{"formula": "TaPd6Al", "sg": "P4/mmm, no. 123", "xc": "r2SCAN", "formation energy [eV per atom]": -0.59}